First-principles data

According to HSE06+D3, AgCuBeSiTe4 (I-4) has a unit-cell volume of 404.5 Å³, a number of atoms in the cell of 16 and a volume per atom of 25.28 Å³.

According to optB86b-vdW, B$_5$P$_2$AsBi$_2$ (C2, monoclinic) has a unit-cell volume (Z = 2) of 304.4 Å³ and a volume per atom of 15.22 Å³.

According to GGA-PBEsol, Sc$_2$AlN$_3$ (P$\bar{3}$m1, trigonal) has a unit-cell volume (6 atoms) of 61.16 Å³ and a volume per atom of 10.19 Å³.

According to PET-OMat-S (machine-learned potential), KNa$_2$Sb (Fm$\bar{3}$m, cubic) has a unit-cell volume (16 atoms) of 476.4 Å³.

At the DFT-LDA level, Hg$_2$SeTe (P3m1, trigonal) shows a unit-cell volume of 124.0 Å³ and a number of formula units Z of 1.

According to PET-OMAD-S (machine-learned potential), Ga$_2$AlPAs$_2$ (Imm2, orthorhombic) has a unit-cell volume of 262.7 Å³, a number of atoms in the cell of 12 and a volume per atom of 21.89 Å³.

According to GGA-PBE, rock salt cadmium monosulfide (Fm$\bar{3}$m, cubic) has a unit-cell volume of 165.1 Å³ and a number of formula units Z of 4.

According to HSE, VMn$_2$ (I4/mmm, tetragonal) has a unit-cell volume of 67.05 Å³ and a number of formula units Z of 2.

According to PBEsol+D3(BJ), SiH$_2$Br$_2$ (C2/c, monoclinic) (remark: doubtful: it relaxed to a cell whose proportions differ from the given one's by over 8%) has a unit-cell volume of 763.3 Å³, a number of formula units Z of 8 and a volume per atom of 19.08 Å³.

At the rSCAN level, Mg$_3$Pd$_2$Cu (P4/mmm, tetragonal) shows a unit-cell volume (Z = 1) of 92.86 Å³.

According to B1WC, CaAgSbO$_4$ (I$\bar{4}$, tetragonal) has a unit-cell volume (Z = 2) of 270.1 Å³ and a volume per atom of 19.29 Å³.

According to GGA-PBEsol, roquesite (copper indium disulfide) has a unit-cell volume (16 atoms) of 332.5 Å³.

According to r2SCAN+rVV10, K$_3$Au$_2$C$_6$ (P$\bar{3}$m1, trigonal) has a unit-cell volume of 219.0 Å³ and a number of formula units Z of 1.

According to GGA-PBEsol, Sr$_2$CaTe$_3$ (P$\bar{3}$m1, trigonal) has a unit-cell volume of 207.0 Å³ and a number of formula units Z of 1.

At the GGA-PBEsol level, Ti3AlC2 (P63/mmc) shows a unit-cell volume of 149.4 Å³ and a number of atoms in the cell of 12.

At the r2SCAN+rVV10 level, Ge$_2$SCl$_2$ (Cmcm, orthorhombic) shows a unit-cell volume (20 atoms) of 559.0 Å³ and a volume per atom of 27.95 Å³.

According to r²SCAN, MgCu$_4$S$_5$ (I$\bar{4}$, tetragonal) has a unit-cell volume (20 atoms) of 365.2 Å³.

According to SevenNet-l3i5 (machine-learned potential), Cu5Si (P-62m) has a unit-cell volume (Z = 1) of 71.33 Å³.

At the r²SCAN level, Tb$_2$HgTl$_3$ (Cmmm, orthorhombic) shows a unit-cell volume of 314.8 Å³ and a number of atoms in the cell of 12.

According to r2SCAN+rVV10, silver thioaluminate (P3m1, trigonal) has a unit-cell volume of 72.52 Å³ and a number of formula units Z of 1.

According to r²SCAN, BaSr8Ca3 (P-31m) has a unit-cell volume (12 atoms) of 649.8 Å³.

According to r²SCAN, La5FeGe3 (P63/mcm) has a unit-cell volume of 511.7 Å³ and a number of atoms in the cell of 18.

According to MACE-MPA-0 (machine-learned potential), SrCd (Pm$\bar{3}$m, cubic) has a unit-cell volume of 67.89 Å³ and a number of atoms in the cell of 2.

According to rigid-ion Morse (force field), TiSi$_3$O$_8$ (R$\bar{3}$m, rhombohedral) has a unit-cell volume (hexagonal axes) of 1331 Å³ and a number of formula units Z of 6.

At the r²SCAN level, YZr$_2$N$_3$ (I4/mmm, tetragonal) shows a unit-cell volume of 153.6 Å³, a number of formula units Z of 2 and a volume per atom of 12.80 Å³.

At the HSE level, Co$_4$V$_2$Si$_3$Ge (Amm2, orthorhombic) shows a unit-cell volume of 257.8 Å³ and a number of formula units Z of 2.

According to GGA-PBEsol, Y$_2$CuS$_4$ (I4/mmm, tetragonal) has a unit-cell volume of 271.9 Å³, a number of atoms in the cell of 14 and a volume per atom of 19.42 Å³.

At the GGA-PBEsol level, Ga$_3$AlO$_6$ (R3, rhombohedral) shows a unit-cell volume (hexagonal axes) of 282.9 Å³ and a number of formula units Z of 3.

At the optB86b-vdW level, Ca$_2$CN$_2$BrI (Cm, monoclinic) (remark: doubtful: it relaxed to a cell whose proportions differ from the given one's by over 8%) shows a unit-cell volume of 314.4 Å³ and a number of atoms in the cell of 14.

At the r2SCAN+U level, vacancy-ordered double perovskite Cs2WCl6 (Fm-3m) shows a unit-cell volume (36 atoms) of 1128 Å³ and a volume per atom of 31.32 Å³.

At the r²SCAN level, VCr$_3$ (P4/mmm, tetragonal) shows a unit-cell volume of 51.36 Å³ and a number of formula units Z of 1.

According to r2SCAN+rVV10, TiSn$_2$PtS$_8$ (Cm, monoclinic) has a unit-cell volume of 509.6 Å³ and a number of formula units Z of 2.